Formula & Space group & Functional & Total magnetic moment [μB per formula unit] \\
\hline
monoclinic IrSb2O5 & C2/c, no. 15 & r2SCAN+rVV10 & 0.00 \\